DFT results

Within r2SCAN+U, CrAlLi2O4 (#10) is found to have a unit cell volume of 67.04 Å³, a number of atoms in the cell of 8 and a volume per atom of 8.380 Å³. Within r2SCAN, PbAu3 (#221) is found to have a volume of the conventional unit cell (4 atoms) of 81.56 Å³.